compound & symmetry & functional & result & experiment \\
\hline
cobalt manganese sulfide (CoMnS$_3$) & P$\bar{1}$, #2 & r2SCAN & E above hull 73 meV atom⁻¹; energy of cohesion 4.02 eV per atom; electronic density of states at the Fermi level N(E$_F$) 0.15 per eV per atom; bare Sommerfeld coefficient 1.80 mJ/(mol K²); crystallographic density D$_x$ 4.24 g/cm^3 & - \\
La3Ni6Zn2 & Im-3m & r2SCAN & E above hull 26 meV atom⁻¹; energy of cohesion 4.19 eV per atom; electronic density of states at the Fermi level N(E$_F$) 0.57 per eV per atom; bare Sommerfeld coefficient 14.9 mJ/(mol K²); crystallographic density D$_x$ 7.97 g/cm^3 & - \\
nickel zinc germanide (Ni$_6$Zn$_2$Ge) & P$\bar{6}$2m, #189 & r2SCAN & E above hull 100 meV atom⁻¹; energy of cohesion 3.98 eV per atom; electronic density of states at the Fermi level N(E$_F$) 0.71 per eV per atom; bare Sommerfeld coefficient 15.12 mJ/(mol K²); crystallographic density D$_x$ 9.02 g/cm^3 & - \\
PrCo8P5 & #59 & r2SCAN & E above hull 15 meV atom⁻¹; electronic density of states at the Fermi level N(E$_F$) 0.42 per eV per atom; bare Sommerfeld coefficient 14.0 mJ/(mol K²); crystallographic density D$_x$ 7.48 g/cm^3; total magnetic moment without the 4f contribution 0.00 μB per formula unit & - \\
CoCrSe4 & P2/m & r2SCAN+rVV10 & E above hull 82 meV atom⁻¹; energy of cohesion 3.71 eV per atom; electronic density of states at the Fermi level N(E$_F$) 0.56 per eV per atom; bare Sommerfeld coefficient 7.98 mJ/(mol K²); crystallographic density D$_x$ 6.20 g/cm^3 & - \\
Ba-Ir-In compound BaIrIn$_6$ & P4/mmm, #123 & r2SCAN & E above hull 29 meV atom⁻¹; energy of cohesion 3.35 eV per atom; electronic density of states at the Fermi level N(E$_F$) 0.35 per eV per atom; bare Sommerfeld coefficient 6.48 mJ/(mol K²); crystallographic density D$_x$ 8.06 g/cm^3; heat of formation with spin-orbit effects included -0.410 eV per atom & - \\
YNi2Te3 & P21/m & r2SCAN & E above hull 144 meV atom⁻¹; energy of cohesion 4.04 eV per atom; electronic density of states at the Fermi level N(E$_F$) 0.77 per eV per atom; bare Sommerfeld coefficient 10.86 mJ/(mol K²); crystallographic density D$_x$ 6.55 g/cm^3; heat of formation with spin-orbit effects included -0.658 eV per atom & - \\
cesium uranium oxide (Cs$_5$UO$_6$) & C2/m, #12 & r2SCAN & E above hull 52 meV atom⁻¹; energy of cohesion 4.31 eV per atom; electronic density of states at the Fermi level N(E$_F$) 0.19 per eV per atom; bare Sommerfeld coefficient 5.5 mJ/(mol K²); crystallographic density D$_x$ 5.76 g/cm^3; heat of formation with spin-orbit effects included -2.193 eV per atom & - \\
Y2PtN2 & I4/mmm & r2SCAN & E above hull 0.0 meV atom⁻¹; energy of cohesion 6.32 eV per atom; electronic density of states at the Fermi level N(E$_F$) 0.05 per eV per atom; bare Sommerfeld coefficient 0.60 mJ/(mol K²); crystallographic density D$_x$ 8.87 g/cm^3; heat of formation with spin-orbit effects included -1.609 eV per atom & - \\
Hg6As2IBr2 & P-1 & r2SCAN+rVV10 & E above hull 118 meV atom⁻¹; energy of cohesion 1.50 eV per atom; electronic density of states at the Fermi level N(E$_F$) 0.13 per eV per atom; bare Sommerfeld coefficient 3.4 mJ/(mol K²); crystallographic density D$_x$ 8.01 g/cm^3; heat of formation with spin-orbit effects included -0.137 eV per atom & - \\
copper zinc selenide (CuZn$_3$Se$_4$) & P$\bar{4}$3m, #215 & r2SCAN & E above hull 49 meV atom⁻¹; energy of cohesion 2.94 eV per atom; electronic density of states at the Fermi level N(E$_F$) 0.49 per eV per atom; bare Sommerfeld coefficient 9.28 mJ/(mol K²); crystallographic density D$_x$ 5.41 g/cm^3 & - \\
Sc-Mg-Ni compound Sc$_2$MgNi$_2$ & P4/mbm, #127 & r2SCAN & E above hull 21 meV atom⁻¹; energy of cohesion 4.17 eV per atom; electronic density of states at the Fermi level N(E$_F$) 0.85 per eV per atom; bare Sommerfeld coefficient 10.05 mJ/(mol K²); crystallographic density D$_x$ 4.51 g/cm^3 & - \\
U-Ni-In compound UNi$_2$In & Fm$\bar{3}$m, #225 & r2SCAN & E above hull 103 meV atom⁻¹; energy of cohesion 4.46 eV per atom; electronic density of states at the Fermi level N(E$_F$) 1.21 per eV per atom; bare Sommerfeld coefficient 11.36 mJ/(mol K²); crystallographic density D$_x$ 11.42 g/cm^3; heat of formation with spin-orbit effects included -0.200 eV per atom & Sommerfeld coefficient = 44.8 mJ/(mol K²) (MnCu2Al type, low-temperature C/T, lowest T or extrapolated to 0 K) \\
CaCu & Cmcm & r2SCAN & E above hull 0.0 meV atom⁻¹; energy of cohesion 3.10 eV per atom; electronic density of states at the Fermi level N(E$_F$) 0.53 per eV per atom; bare Sommerfeld coefficient 2.50 mJ/(mol K²); crystallographic density D$_x$ 3.65 g/cm^3 & CaCu (α, Pnma): density = 3.52 g/cm³ (X-ray diffraction) \\
Ni-Zn compound NiZn$_6$ & Cmcm, #63 & r2SCAN & E above hull 48 meV atom⁻¹; energy of cohesion 2.03 eV per atom; electronic density of states at the Fermi level N(E$_F$) 0.26 per eV per atom; bare Sommerfeld coefficient 4.27 mJ/(mol K²); crystallographic density D$_x$ 7.72 g/cm^3 & - \\
Ba-Sr-Ca compound Ba$_4$Sr$_4$Ca$_3$ & C2/m, #12 & r2SCAN & E above hull 16 meV atom⁻¹; energy of cohesion 1.96 eV per atom; electronic density of states at the Fermi level N(E$_F$) 0.70 per eV per atom; bare Sommerfeld coefficient 18.0 mJ/(mol K²); crystallographic density D$_x$ 2.74 g/cm^3 & - \\